{"formula": "La5O4F7", "sg": "C2", "xc": "DFT-r2SCAN", "average Bader charge of La [e]": 2.25, "average Bader charge of O [e]": -1.36, "average Bader charge of F [e]": -0.83}